1. Tl2Te2Se3 (space group C2/m): r2SCAN+rVV10 absorption cross section per particle volume (C_abs/V) for a small sphere immersed in water, 400 to 700 nm 11 μm²/μm³, absorption cross section per particle volume (C_abs/V) for a small sphere immersed in water, 700 to 1350 nm 7.5 μm²/μm³
2. HfNi6Ga intermetallic (space group P4/mmm): r2SCAN colour parameter L* 84, redness (a*) 1, b* 6, C* (CIELAB color) 6
3. Sc(TeO3)F (space group Pnna), interstitial H: r2SCAN with HSE06 band edges transition level ε(+1/0) measured from the VBM 3.19 eV, donor ionization energy (+1/0) 1.41 eV, acceptor ionization energy (0/-1) 3.23 eV, transition level ε(0/-1) measured down from the CBM 1.37 eV
4. Cu4AgBi (space group F-43m): r2SCAN absorption cross section per particle volume (C_abs/V) for a small sphere immersed in water, 400 to 700 nm 16 μm²/μm³, absorption cross section per particle volume (C_abs/V) for a small sphere immersed in water, 700 to 1350 nm 2.9 μm²/μm³
5. LiLaF4 (space group I41/a): r2SCAN distance to the convex hull 43 meV atom⁻¹, crystal binding energy relative to isolated atoms 5.52 eV per atom, density 4.48 g/cm³
6. ytterbium rhenium oxide YbRe2O8 (space group P-3m1): r2SCAN+rVV10 shifted to the HSE06 gap zero-frequency electronic refractive index 2.69, high-frequency relative permittivity 7.26, RI at 589 nm 0.62, long-wavelength Δn 0.430, birefringence value (Δn) at λ = 589 nm 1.246, energy at which direct absorption first reaches 1 per micrometre 1.10 eV
7. calcium aluminum silicide Ca2Al3Si (space group P6/mmm): r2SCAN density 2.20 g/cm³, energy above the lowest-energy combination of other phases 51 meV atom⁻¹, crystal binding energy relative to isolated atoms 3.62 eV per atom, DOS at E_F 0.37 per eV per atom
8. spinel CuV2S4: RPBE formation energy from the elements -0.7 eV per atom
9. magnesium mercury manganese telluride MgHgMn2Te4 (space group R3m): LDA (remark: not the ground state) highest spin moment of any atom 4.714 Bohr magnetons
10. gadolinium ferrite perovskite: optB86b-vdW (remark: in its own antiferromagnetic order) net magnetic moment μ 0.0 Bohr magnetons per atom [expt.: saturation moment per atom = 0.0098 μB (orthoferrite, in a saturating field, weak ferromagnetic moment of canted antiferromagnet)]
11. Hf3ZrC2S2 (space group P3m1): HSE06 electronic DOS in a window of about ±0.2 eV centered on the Fermi energy 0.163 states/eV per atom
12. Hf4GaC2Te (space group P-6m2): r2SCAN imaginary part of the interband dielectric function at 3 eV 9.6, imaginary part of the interband dielectric function at 5 eV 10
13. Cu4Zn3Al2 intermetallic (space group P-3m1): r2SCAN N_3d(E_F) of Cu in states/(eV·Cu atom) 0.041, N_3d(E_F) of Zn in states/(eV·Zn atom) 0.006, N_3p(E_F) of Al in states/(eV·Al atom) 0.25
14. perfluoromethane (space group C2/c): PET-OMAD-S+D3(BJ) (machine-learned potential) (remark: without LO-TO splitting) ω_max(Γ) 1248 cm-1
15. Ti3SeBr4Cl3 (space group P3): r2SCAN+U+rVV10 shifted to the HSE06 gap zero-frequency electronic refractive index 2.18, high-frequency relative permittivity 4.73, RI at 589 nm 2.38, long-wavelength Δn 0.135, birefringence value (Δn) at λ = 589 nm 0.249, energy at which direct absorption first reaches 1 per micrometre 2.38 eV
16. K3ZrIr2O9 (space group P63/mmc), at 300 K: r2SCAN κ_ph ∥ a 3.6 W/(m K), b-axis lattice thermal conductivity 3.6 W/(m K), κ_lat (c axis) 4.3 W/(m K)
17. BaCa2(AsO4)2 (space group R-3), mobile holes (h⁺): HSE06 + spin-orbit coupling (remark: The holes are so heavy that they may hop rather than move in bands, which the calculation assumes) S at carrier concentration 1e+18 cm⁻³ and T = 300 K 798 uV/K, S at carrier concentration 1e+19 cm⁻³ and T = 300 K 600 uV/K, S at carrier concentration 1e+20 cm⁻³ and T = 300 K 403 uV/K, S at carrier concentration 1e+21 cm⁻³ and T = 300 K 211 uV/K
18. NbH2/AlGaN2(0001) contact: r2SCAN with HSE06 band edges (remark: this method failed its lab check) n-type Schottky barrier height 2.13 eV, p-type Schottky barrier height 2.05 eV
19. La2Co2Si (space group C2/c): r2SCAN (remark: metallic, and in good metals electrons carry most of the heat) bulk/shear modulus ratio 2.99, longitudinal sound velocity 3.94 km/s, transverse speed of sound 1.89 km/s, Debye-averaged speed of sound 2.13 km/s, characteristic Debye temperature Θ 235 K, glass limit of κ_lat 0.59 W/(m K)
20. Fr2GeAs2 (space group C2/c): r2SCAN+D3(BJ)-ATM calculated max. energy gap near E_F 1.073 eV, calculated E_gap (HOMO-LUMO) 1.073 eV
21. Sc5SbSe4(011) (space group Immm): r2SCAN WF 2.6 eV
22. NbPd2 intermetallic (space group Immm): r2SCAN ω_p (E ∥ a) 7.1 eV, ħω_p,b 6.1 eV, plasma energy along the c axis 4.5 eV
23. ordered Ba0.5Sr0.5O (space group P-6m2), 3/3 superlattice: PBEsol Hill-averaged shear modulus G_H 37.65 GPa, Hill-averaged Young's modulus 98.03 GPa, Poisson's ratio ν_H in the Hill approximation 0.302, speed of sound (longitudinal, polycrystalline) 4.753 km/s, transverse sound velocity v_t of the polycrystalline aggregate 2.533 km/s, Debye temperature (elastic) 320.4 K
24. Cd2Ni3Si (space group R-3m): r2SCAN density 8.772 g/cm³, nearest-neighbor distance averaged over all atoms 2.464 Å, lattice parameter along the a axis 5.067 Å, lattice parameter c 10.96 Å, Cd-site bond length averaged over the 16 nearest neighbours 2.889 Å
25. ErZrSb (space group I4/mmm): r2SCAN nearest-neighbour spacing d(Zr–Zr) 3.01 Å, d_NN(Zr–Sb) 3.07 Å, d_NN(Er–Sb) 3.08 Å
26. CrB-type niobium monoboride, (001) in-plane biaxial strain of +0.8%: SevenNet-0 (machine-learned potential) lowest optical-branch frequency at the BZ center (negative for an imaginary mode) 122.2 cm-1
27. Li5HF4 (space group R-3m), (0001) in-plane biaxial strain of +1%: PET-MAD-S 1.6 (machine-learned potential) atomic volume 8 Å3/atom
28. cinnabar-type mercury(II) selenide: r2SCAN+rVV10 specific isochoric heat capacity c_v at T = 298 K 0.173 J/(g K)
29. Ir2Al3 intermetallic (space group P-3m1): r2SCAN Fermi-level density of states g(E_F) in the presence of SOC 0.54 per eV per atom, atomization energy per atom with SOC 5.54 eV per atom
30. orthorhombic yttrium nickelate perovskite, oxygen vacancy (V_O) diffusion, path: the easiest: r2SCAN+U on a learned potential's paths E_m 0.87 eV
31. V2Te3 (space group C2/m): HSE06 calculated E_g (direct) 0.88 eV
32. Ca4MgPd3 intermetallic (space group I4/mcm): r2SCAN single-crystal elastic constant C11 78.4 GPa, single-crystal elastic constant C12 45.5 GPa, single-crystal elastic constant C13 31.4 GPa, single-crystal elastic constant C33 75.6 GPa, single-crystal elastic constant C44 -0.4 GPa, single-crystal elastic constant C66 27.8 GPa